First-principles data

We ran r2SCAN meta-GGA on ZnTiO3 (space group Cmc2_1) and found that its effective hole mass along the crystallographic c axis is 1.0 m0, its hole effective mass along [100] is 2.3 m0 and its hole effective mass along [010] is 6.7 m0.
We ran HSE06 hybrid DFT on HgWO4 (space group C2/c) and found that its calculated minimum direct band gap is 4.178 eV.
We ran HSE06 hybrid DFT on EuHo2S4 (space group Pnma) (remark: 4f levels left out) and found that its calculated min. direct gap is 1.65 eV.
When NbW3S2Se6 (space group P3m1) is calculated with DFT-LDA, the formation energy is -0.75 eV atom⁻¹.
We ran r2SCAN meta-GGA on Sm3Rh2 (space group R-3) and found that its rms Fermi velocity is 0.25 ×10⁶ m/s, its ω_log is 7.8 meV, its λ-weighted rms phonon frequency √⟨ω²⟩ is 9.2 meV, its λ⟨ω²⟩ is 46 meV², its phonon energy ħω where cumulative λ(ω) reaches λ/2 is 7.7 meV and its ħω_max is 18 meV.
We ran r2SCAN+rVV10 on Y6Bi5Te (space group C2/m) and found that its mean interband ε″ (800–2500 nm) is 3.9.
We ran r2SCAN+rVV10 on trigonal BaMg2Sb2(0001) on top of rhombohedral InSe(0001) and found that its ideal work of separation is 0.32 J/m2, its shortest film–substrate distance is 3.06 Å and its interfacial dipole energy is -0.30 eV.
We ran DFT (PBEsol) on Hf4Ag3PdCu4 (space group Cmmm) and found that its bulk modulus is 149 GPa.
When La2AgF8 (space group C2/m) is calculated with r2SCAN meta-GGA, the bulk-to-shear modulus ratio is 1.81, the compressional wave velocity is 3.57 km/s, the speed of sound (transverse waves) is 2.01 km/s, the mean acoustic wave velocity is 2.24 km/s, the Debye temperature (ΘD) is 262 K and the minimal lattice thermal conductivity (k_min) is 0.65 W m⁻¹ K⁻¹.
We ran r2SCAN meta-GGA on Sc2ZrSnB (space group P4/mmm) and found that its 3d-projected local density of states at the Fermi level per eV per scandium atom is 0.50, its 4d-projected local density of states at the Fermi level per eV per zirconium atom is 0.83, its 5s-projected local density of states at the Fermi level per eV per tin atom is 0.002, its 5p-projected local density of states at the Fermi level per eV per tin atom is 0.022 and its 2p-projected local density of states at the Fermi level per eV per boron atom is 0.11.
When ScAm3O6 (space group R-3) is calculated with r2SCAN meta-GGA, the ⟨q_Bader⟩(Sc) is 2.08 e, the ⟨q_Bader⟩(Am) is 2.03 e and the ⟨q_Bader⟩(O) is -1.36 e.
When ZnSe is calculated with r2SCAN+rVV10, the maximum acousto-optic figure of merit M2 for longitudinal waves is 6.08 10⁻¹⁵ s³/kg, the max. Brillouin FOM (n⁷p²/ρv) is 21.6 10⁻⁹ m² s/kg, the pressure dependence of the mean index of refraction d⟨n⟩/dP is -2.91 10⁻³ per GPa and the highest photoelastic stress coefficient is 22 per TPa.
We ran r2SCAN meta-GGA on V5Ge2Si (space group I4/mcm) and found that its bulk modulus is 153 GPa.
We ran r2SCAN+rVV10 with HSE06 band edges on Na on Cs's site in Cs2NaErCl6 (space group Fm-3m) (in the growth that favours it most) and found that its formation energy ΔEf with the Fermi level at the center of the bandgap is 0.62 eV.
When Li3SbS4 (space group I-42m) is calculated with r2SCAN meta-GGA, the valence-band hole effective mass within the ab plane is 2.0 m0 and the effective hole mass along the crystallographic c axis is 1.6 m0.
We ran r2SCAN+rVV10 with HSE06 band edges on Zr_La in alpha-La2S3 (site 4c at 0.26 0.25 0.96, in the growth that favours it most) and found that its formation energy ΔEf with the Fermi level at the center of the bandgap is -0.33 eV.
We ran r2SCAN meta-GGA on LiCa2Al3 (space group R-3m) and found that its bulk modulus is 47 GPa.
We ran r2SCAN meta-GGA on ScTi3N4 (space group C2/m) and found that its calculated bandgap energy is 0.00 eV.
We ran r2SCAN meta-GGA on Y2Pt9Sn (space group P4/mmm) and found that its Im ε_inter at ħω = 3 eV is 17 and its Im ε_inter at ħω = 5 eV is 8.7.
When UH2Br2 (space group C2/m) is calculated with r2SCAN+rVV10, the U 6d electron count per atom (filled states) is 2.4, the U 5f electron count per atom (filled states) is 2.9, the DOS-weighted average of E − E_VBM over occupied U 5f states is -0.96 eV, the H 1s electron count per atom (filled states) is 0.9, the DOS-weighted average of E − E_VBM over occupied H 1s states is -4.04 eV and the Br 4p electron count per atom (filled states) is 5.1.
When RbO3 (space group P2_1/c) is calculated with r2SCAN meta-GGA, the electron DOS effective mass is 20 m0, the effective conduction band density of states (300 K) is 2.3e+21 cm^-3, the E(next same-spin CB) − E(lowest CB) is 0.00 eV, the hole effective mass mh* is 13 m0, the hole DOS mass mdh is 14 m0 and the NV (300 K) is 1.3e+21 cm^-3.
We ran vdW-DF-cx on ZnMn2CrO6 (space group R3) and found that its calculated bandgap energy is 0.00 eV.
We ran r2SCAN meta-GGA on AgHf4N3 (space group R-3m) and found that its N(EF) is 0.21 per eV per atom.
We ran r2SCAN+rVV10 on Ba3GaSb (space group C2/m) and found that its mean Bader atomic volume of barium is 36.5 Å^3, its mean Bader atomic volume of gallium is 39.3 Å^3 and its mean Bader atomic volume of antimony is 55.4 Å^3.
When Gd4Zr3O12 (space group P-1) is calculated with r2SCAN meta-GGA, the separation of the two highest valence bands in the VBM spin channel is 0.03 eV.
When Mn2VSn (space group Fm-3m) is calculated with r2SCAN meta-GGA, the density of states at the Fermi energy including spin-orbit interaction is 0.19 per eV per atom.
When Cs2PuCl4F2 (space group C2/m) is calculated with r2SCAN+U, the formation energy is -2.69 eV atom⁻¹.
We ran DFT (PBEsol) on Sc6BiAs2Se3 (space group C2/m) and found that its bulk modulus is 86 GPa.
When SrMgSbF (space group P4/nmm) is calculated with r2SCAN shifted to the HSE06 gap, the calculated onset energy in excess of the band gap Eg is 1.14 eV, the optical absorption edge at 10 μm⁻¹ (direct transitions only) is 3.14 eV, the direct-transition absorption coefficient α(589 nm) is 0.038 per μm and the η_max of an ideal 0.5 μm thick solar cell (direct transitions only) is 6.1 %.
When the (110) facet of Pt2Ni5Ga2 (space group C2/m) (10.1 Å film) is calculated with HSE06 hybrid DFT, the calculated bandgap energy is 0.00 eV.
When Rh3PdB2 (space group Pm) is calculated with r2SCAN meta-GGA, the average volume per atom is 12.1 Å^3/atom.
We ran r2SCAN+rVV10 on Rb3LuP2 (space group Ibam) and found that its shortest Lu–P bond length is 2.69 Å and its shortest Rb–P bond length is 3.40 Å.